Computed values

| Compound | Symmetry | System | Functional | Remark | Result |
|---|---|---|---|---|---|
| GaAl3N4 | P-43m | N on Ga's site | r2SCAN with HSE06 band edges | - | emission FWHM at 300 K for electron capture in charge state +1 0.65 eV |
| Ca3AsCl3 | Pm-3m, no. 221 | O at the Cl position (O_Cl) | r2SCAN+rVV10 with HSE06 band edges | further charges may be stable | emission FWHM at 300 K for electron capture in charge state 0 0.44 eV |
| LaSbS2Br2 | P2_1/c, no. 14 | vacant Sb site (Va_Sb), Wyckoff position 4e at (0.23, 0.66, 0.95) | r2SCAN+rVV10 with HSE06 band edges | - | emission FWHM at 300 K for electron capture in charge state +1 0.54 eV |
| 4H-silicon carbide | - | Cr at the C position (Cr_C), Wyckoff position 2a (0, 0, 0.19) | HSE06 | further charges may be stable | photoluminescence linewidth at 300 K for recombination of a valence-band hole with the defect in charge state 0 0.45 eV |
| B-tantalum pentoxide | C2/c, no. 15 | Mn at the Ta position (Mn_Ta) | r2SCAN with HSE06 band edges | - | photoluminescence linewidth at 300 K for recombination of a valence-band hole with the defect in charge state -2 0.68 eV |
| Ba3(AsO4)2 (barium arsenate) | R-3m, no. 166 | F at the O position (F_O), 6c site (0, 0, 0.33) | r2SCAN with HSE06 band edges | - | photoluminescence linewidth at 300 K for recombination of a valence-band hole with the defect in charge state -1 0.74 eV |
| zircon-type yttrium orthovanadate | - | interstitial vanadium | HSE06 | further charges may be stable | emission FWHM at 300 K for electron capture in charge state +3 0.57 eV |
| ordered Mg0.8Hg0.2S | R3m, no. 160 | vacant Mg site (Va_Mg), Wyckoff position 3a (0, 0, 0) | r2SCAN with HSE06 band edges | - | emission FWHM at 300 K for electron capture in charge state -1 0.46 eV |
| Sr2CN2Cl2 | C2/m, no. 12 | vacant Cl site (Va_Cl) | r2SCAN with HSE06 band edges | - | photoluminescence linewidth at 300 K for recombination of a valence-band hole with the defect in charge state 0 0.57 eV |
| stibnite antimony trisulfide | Pnma, no. 62 | Cr at the Sb position (Cr_Sb), 4c site (0.35, 0.25, 0.96) | HSE06 | - | photoluminescence linewidth at 300 K for recombination of a valence-band hole with the defect in charge state -1 0.44 eV |
| calcite-type magnesium carbonate | - | Li at the Mg position (Li_Mg) | r2SCAN with HSE06 band edges | further charges may be stable | emission FWHM at 300 K for electron capture in charge state 0 0.90 eV |
| BiAg2SbSe4 | Imma, no. 74 | Te at the Sb position (Te_Sb) | r2SCAN with HSE06 band edges | further charges may be stable | photoluminescence linewidth at 300 K for recombination of a valence-band hole with the defect in charge state 0 0.21 eV |